Within r²SCAN with HSE06 band edges, N on the O site (N_O) in Ag₃NSeO₃ (R3c, No. 161) is found to have a number of unpaired electrons (q = 0) of 1 and a number of unpaired electrons (q = -1) of 0.00.

Within r²SCAN+rVV10 with HSE06 band edges, interstitial Cu in Cu2MoS4 (P-42m) is found to have a number of unpaired electrons (q = +1) of 0.00 and a number of unpaired electrons (q = 0) of 1.

Within r²SCAN with HSE06 band edges, an O vacancy (V_O) in podlesnoite (BaCa₂(CO₃)₂F₂) (site 16h at 0.2 0.16 0.13) (remark: further charges may be stable) is found to have a number of unpaired electrons (q = +2) of 0.00, a number of unpaired electrons (q = +1) of 1 and a number of unpaired electrons (q = 0) of 0.00.

A U vacancy (V_U) in lead uranate (PbUO₄) (Pbcm, No. 57) was studied in r²SCAN with HSE06 band edges, where its number of unpaired electrons (q = -1) equals 1, its number of unpaired electrons (q = -2) equals 0.00, its number of unpaired electrons (q = -4) equals 0.00 and its number of unpaired electrons (q = -6) equals 0.00.

Within r²SCAN+rVV10 with HSE06 band edges, Si on Al's site in Cu2InAlTe4 (I-42m) is found to have a number of unpaired electrons (q = +1) of 0.00, a number of unpaired electrons (q = 0) of 1 and a number of unpaired electrons (q = -1) of 0.00.

Li on Zn's site in MgZn3Se4 (I-42m) (site 4d at 0 0.5 0.25) was studied in r²SCAN with HSE06 band edges (remark: further charges may be stable), where its number of unpaired electrons (q = 0) equals 1 and its number of unpaired electrons (q = -1) equals 0.00.

An O vacancy (V_O) in Ruddlesden–Popper BaLa₂In₂O₇ (site 8j at 0.31 0.31 0.29) was studied in r²SCAN with HSE06 band edges (remark: further charges may be stable), where its number of unpaired electrons (q = +2) equals 0.00, its number of unpaired electrons (q = +1) equals 1 and its number of unpaired electrons (q = 0) equals 0.00.

A Ti-for-Ta substitution (Ti_Ta) in T-yttrium tantalate (I4₁/a, No. 88) was studied in r²SCAN with HSE06 band edges (remark: further charges may be stable), where its number of unpaired electrons (q = +1) equals 0.00, its number of unpaired electrons (q = -1) equals 0.00 and its number of unpaired electrons (q = -2) equals 1.

Within r²SCAN with HSE06 band edges, a P-for-Si substitution (P_Si) in beta-silicon triboride (site 8i at 0.23 0.25 0.56) (remark: further charges may be stable) is found to have a number of unpaired electrons (q = +1) of 0.00 and a number of unpaired electrons (q = 0) of 1.

H at an interstitial site (Hᵢ) in zircon-type scandium vanadate (I4₁/amd, No. 141) was studied in r²SCAN with HSE06 band edges (remark: further charges may be stable), where its number of unpaired electrons (q = +1) equals 0.00 and its number of unpaired electrons (q = 0) equals 1.

Interstitial vanadium in gallium vanadate (GaVO₄) (C2/m, No. 12) was studied in r²SCAN with HSE06 band edges (remark: further charges may be stable), where its number of unpaired electrons (q = +5) equals 0.00, its number of unpaired electrons (q = +4) equals 1, its number of unpaired electrons (q = +3) equals 2, its number of unpaired electrons (q = +2) equals 3, its number of unpaired electrons (q = 0) equals 5 and its number of unpaired electrons (q = -1) equals 4.

Within r²SCAN with HSE06 band edges, a N-for-O substitution (N_O) in YBi(PO₄)₂ (I4̄m2, No. 119) (site 8i at 0.17 0 0.66) is found to have a number of unpaired electrons (q = +1) of 2, a number of unpaired electrons (q = 0) of 1 and a number of unpaired electrons (q = -1) of 0.00.

Within r²SCAN with HSE06 band edges, a Se vacancy (V_Se) in Sc₂SeS₂ (Immm, No. 71) (remark: further charges may be stable) is found to have a number of unpaired electrons (q = +2) of 0.00 and a number of unpaired electrons (q = +1) of 1.

Within r²SCAN with HSE06 band edges, an Ir-for-Zr substitution (Ir_Zr) in t-zirconium dioxide (remark: further charges may be stable) is found to have a number of unpaired electrons (q = +2) of 3, a number of unpaired electrons (q = +1) of 0.00, a number of unpaired electrons (q = 0) of 1, a number of unpaired electrons (q = -1) of 0.00 and a number of unpaired electrons (q = -3) of 0.00.

P on the In site (P_In) in CuAu-ordered In₀.₅Ga₀.₅P (P4̄m2, No. 115) was studied in r²SCAN with HSE06 band edges, where its number of unpaired electrons (q = +2) equals 0.00, its number of unpaired electrons (q = +1) equals 1, its number of unpaired electrons (q = 0) equals 0.00 and its number of unpaired electrons (q = -1) equals 1.

Within r²SCAN with HSE06 band edges, a Ba-for-Rb substitution (Ba_Rb) in rubidium sodium zinc phosphide (RbNaZn₂P₂) (P3̄m1, No. 164) (remark: further charges may be stable) is found to have a number of unpaired electrons (q = +1) of 0.00 and a number of unpaired electrons (q = 0) of 1.

Within r²SCAN with HSE06 band edges, an O-for-N substitution (O_N) in rhombohedral beta-copper(I) thiocyanate is found to have a number of unpaired electrons (q = +1) of 0.00, a number of unpaired electrons (q = 0) of 1 and a number of unpaired electrons (q = -1) of 0.00.

An O-for-P substitution (O_P) in Be₂Si₂AsP₃ (C2, No. 5) (site 2b at 0 0.23 0.5) was studied in r²SCAN with HSE06 band edges, where its number of unpaired electrons (q = +1) equals 0.00, its number of unpaired electrons (q = 0) equals 1 and its number of unpaired electrons (q = -1) equals 0.00.

A Li-for-Si substitution (Li_Si) in alpha-silicon nitride (site 6c at 0.08 0.51 0) was studied in r²SCAN with HSE06 band edges, where its number of unpaired electrons (q = +3) equals 0.00, its number of unpaired electrons (q = +2) equals 1, its number of unpaired electrons (q = +1) equals 0.00, its number of unpaired electrons (q = 0) equals 1, its number of unpaired electrons (q = -1) equals 0.00 and its number of unpaired electrons (q = -2) equals 1.

A Ti vacancy (V_Ti) in silver titanium oxide (Ag₂Ti₄O₉) (C2/m, No. 12) (site 4i at 0.3 0 0.61) was studied in r²SCAN with HSE06 band edges, where its number of unpaired electrons (q = -3) equals 1 and its number of unpaired electrons (q = -4) equals 0.00.

A F-for-O substitution (F_O) in double perovskite Ba₂ZnMoO₆ was studied in r²SCAN with HSE06 band edges (remark: further charges may be stable), where its number of unpaired electrons (q = +1) equals 0.00 and its number of unpaired electrons (q = 0) equals 1.

Within r²SCAN+rVV10 with HSE06 band edges, Sn on Bi's site in rhombohedral Bi2Te3 (R-3m) (remark: further charges may be stable) is found to have a number of unpaired electrons (q = 0) of 1 and a number of unpaired electrons (q = -1) of 0.00.

An Ag vacancy (V_Ag) in silver cadmium aluminum sulfide (AgCd₂AlS₄) (I4̄2m, No. 121) was studied in r²SCAN with HSE06 band edges (remark: further charges may be stable), where its number of unpaired electrons (q = +1) equals 0.00, its number of unpaired electrons (q = 0) equals 1 and its number of unpaired electrons (q = -1) equals 0.00.

Within r²SCAN+rVV10 with HSE06 band edges, a Re vacancy (V_Re) in TlRe₃Se₄Cl₂ (P1̄, No. 2) (site 2i at 0.28 0.42 0.02) is found to have a number of unpaired electrons (q = -1) of 0.00 and a number of unpaired electrons (q = -2) of 1.